According to PBEsol, hexagonal TiAl (P6̄m2) has a unit cell volume of 32.38 Å³ and a number of formula units Z of 1.

At the PBE+U level, Sr4Ni2O7 (Cmce) shows a unit cell volume of 741.0 Å³ and a number of atoms in the cell of 52.

At the PET-OMat-S (machine-learned potential) level, monoclinic RhPd₄Pt₄ (Cm) shows a unit cell volume (Z = 2) of 274.7 Å³ and a volume per atom of 15.26 Å³.

According to r2SCAN, tetragonal NbAu₂Ag (P4/mmm) has a unit cell volume (4 atoms) of 69.58 Å³.